Computed values

The neutral Va_Sr defect in Sr2CaBN3 (space group P4/mmm) (Sr-rich) was studied in r2SCAN meta-GGA, where its formation energy without structural relaxation equals 4.65 eV.